Hf2InC MAX phase in P63/mmc by HSE06 (remark: doubtful: it includes the strain energy of another functional's geometry) => ΔE_f -0.86 eV atom⁻¹
CrRe2Se4 in P1 by r2SCAN => ⟨V_Bader⟩(Cr) 9.7 Å^3, ⟨V_Bader⟩(Re) 14.8 Å^3, ⟨V_Bader⟩(Se) 26.6 Å^3
Na on BAs(110) by r2SCAN with HSE06 band edges (remark: this method failed a lab check: a barrier's change between two contacts on one III–V crystal; this method failed a lab check: a barrier's change between two nitrides or other such compounds on Si or Ge) => Schottky barrier height for electrons 1.29 eV, Schottky barrier height for holes 0.48 eV
Gd6WO12 in R-3, at 600 K by r2SCAN => phonon frequency below which 50% of the heat is carried for a grain size of 100 nm 57 cm^-1, phonon frequency below which 90% of the heat is carried for a grain size of 100 nm 284 cm^-1
RbAsTe₂ in P1, no. 1 by r2SCAN+rVV10 => n(Rb 4p) per atom summed over filled states 6.0, centre of gravity of the occupied Rb 4p states with respect to the top of the valence band -11.64 eV, n(As 4s) per atom summed over filled states 1.8, centre of gravity of the occupied As 4s states with respect to the top of the valence band -11.03 eV, n(As 4p) per atom summed over filled states 3.2, centre of gravity of the occupied As 4p states with respect to the top of the valence band -4.10 eV
V2AlC MAX phase in P63/mmc, dilute Ir solute by r2SCAN (remark: it replaces Al; with a chemical potential of -0.67 eV for the replaced atom) => E_sol relative to the pure solute element -0.65 eV
MnCu₃Se₂S₂ in Cmm2, no. 35 by r2SCAN => shear modulus 21.6 GPa, Young's modulus of elasticity 54.9 GPa, Poisson's ratio 0.27, theoretical density 4.66 g/cm3, bulk modulus of elasticity 40.3 GPa, universal anisotropy index A^U 0.20
InPd₅Lu₄ in P4/mmm, no. 123, using the Sc₄Pd₅In cell parameters by r2SCAN => C33 232.7 GPa, C44 59.42 GPa, Poisson's ratio (Hill) 0.351, polycrystalline longitudinal elastic wave velocity v_l 4.364 km s⁻¹, v_t (polycrystal) 2.093 km s⁻¹, Θ_D (elastic) 268.4 K
ZnAuCu₂Sc₄ in R3̄m, no. 166 by r2SCAN => hyperbolic bandwidth 0.00 eV, average interband ε₂ between 800 and 2500 nm 22
AgF₂H in R3̄m, no. 166, neutral Ag vacancy (V_Ag), supercell of 32 atoms by LDA => total spin magnetic moment of the cell 1 Bohr magnetons, max. atomic spin moment m_s 0.201 Bohr magnetons
MgCaSrPAs in Cmc2₁, no. 36 by PBEsol+D3+SOC => computed bandgap energy 1.07 eV
K2NaScAs2 in Ibam by r2SCAN+rVV10 shifted to the HSE06 gap => refractive index extrapolated to infinite wavelength 2.41, electronic dielectric constant 5.79, n at 589 nm 2.77, Δn (long-wavelength limit) 0.196, double refraction for 589 nm light 0.404, direct absorption edge (α = 1 μm⁻¹) 2.38 eV
LaZnSnH in P4/nmm by r2SCAN => n(La 5d) per atom summed over filled states 2.1, normalized first moment of the occupied La 5d projected density of states about E_F -3.25 eV, n(La 4f) per atom summed over filled states 0.2, normalized first moment of the occupied La 4f projected density of states about E_F -1.89 eV, n(Zn 3d) per atom summed over filled states 10, normalized first moment of the occupied Zn 3d projected density of states about E_F -7.97 eV
Rb2K2HgP2 in R-3m by r2SCAN => lattice constant a 5.734 Å, cell parameter along the c axis 28.07 Å
AlIrNbLi in P4̄2m, no. 111, (100)-plane biaxial strain: -0.8% by HSEsol => density of states within about 0.4 eV of the Fermi energy 0.116 states/eV per atom, energy relative to the unstrained structure 1.655 meV per atom, average in-plane stress (tensile positive) -2.322 GPa
PtLu₂Si in Amm2, no. 38 by r2SCAN => density of states at the Fermi energy including spin-orbit interaction 0.56 per eV per atom, E_coh (SOC) 5.65 eV atom⁻¹
NiAgZn2 in R-3m by r2SCAN => reflectivity for light of wavelength 450 nm 58 %, reflectivity for light of wavelength 550 nm 51 %, reflectivity for light of wavelength 633 nm 59 %, reflectivity for light of wavelength 650 nm 60 %
Sn₂GaAu in R3m, no. 160 by r2SCAN => n(Au 5d) per atom summed over filled states 9.6, normalized first moment of the occupied Au 5d projected density of states about E_F -5.05 eV, n(Ga 4s) per atom summed over filled states 1.4, normalized first moment of the occupied Ga 4s projected density of states about E_F -5.61 eV, n(Ga 4p) per atom summed over filled states 1.9, normalized first moment of the occupied Ga 4p projected density of states about E_F -3.92 eV
FeMg₂BaH₈ in P3̄m1, no. 164 by r2SCAN => electric field gradient (EFG) V_zz at barium nuclei -5.16 ×10²¹ V/m², quadrupole asymmetry parameter for barium 0.00, unsigned quadrupole coupling constant (QCC) of Ba 29.5 MHz, highest pure quadrupole resonance frequency of barium 14.7 MHz, electric field gradient (EFG) V_zz at magnesium nuclei -0.43 ×10²¹ V/m², quadrupole asymmetry parameter for magnesium 0.00
Pd₂Ba₆HBr₃ in C2/m, no. 12 by r2SCAN+rVV10 => density of states at the Fermi level 0.68 per eV per atom
monoclinic hafnia, C-Ta pair (C_O–Ta_Hf) by HSE06 (remark: shallow levels aren't counted) => lowest stable charge state -2 e
Sn₂Pb₃S₃Se₂ in I4mm, no. 107, (110) face, film thickness 8.9 Å by PBEsol => E_surf 0.29 J/m^2
Rb8As2Se in Immm by r2SCAN+rVV10 => electron effective mass m* 0.22 mₑ
W₇Ti in P4/mmm, no. 123 by optB86b-vdW => computed bandgap energy 0.00 eV